Computed values

1. green phase CuSm2BaO5: r2SCAN bulk modulus 126 GPa
2. Fe4Ni5S4 [I4/m, no. 87]: r2SCAN bulk modulus 91 GPa